K₂TiHF₇ (No. 11), positive charge carriers (holes)
functional: HSE06+SOC
remark: The holes are so heavy that they may hop rather than move in bands, which the calculation assumes
thermopower S with 1e+18 carriers/cm³ at 600 K: 881 μV K⁻¹
thermopower S with 1e+19 carriers/cm³ at 600 K: 683 μV K⁻¹
thermopower S with 1e+20 carriers/cm³ at 600 K: 484 μV K⁻¹
thermopower S with 1e+21 carriers/cm³ at 600 K: 284 μV K⁻¹